Calculations on Pt4KSi4 (I4/m, no. 87) with r2SCAN yield a conventional cell volume (Z = 2) of 325.6 Å³.

Calculations on HfCu2S3 (P21/m, no. 11) with r2SCAN+rVV10 yield a conventional cell volume of 228.5 Å³ and a number of formula units Z of 2.

With PBEsol, we obtain for La2PbSb2Te2Se (P4/nmm, no. 129) a conventional cell volume (Z = 2) of 473.9 Å³ and a volume per atom of 29.62 Å³.

With PBEsol, we obtain for ordered In0.8Ga0.2As0.8Sb0.2 (R3m, no. 160) a conventional cell volume (hexagonal axes) of 849.9 Å³, a number of atoms in the cell of 30 and a volume per atom of 28.33 Å³.